DFT results

Task: estimate the r²SCAN+rVV10 result for Mo<sub>3</sub>WSe<sub>4</sub>S<sub>4</sub> in P3m1, no. 156.
Answer: electron DOS effective mass 1.9 mₑ, CB effective density of states at room temperature 6.6e+19 cm^-3, splitting between the lowest and second-lowest conduction bands 0.00 eV, effective mass of holes 1.1 mₑ, hole DOS effective mass 1.1 mₑ and VB effective density of states at room temperature 2.9e+19 cm^-3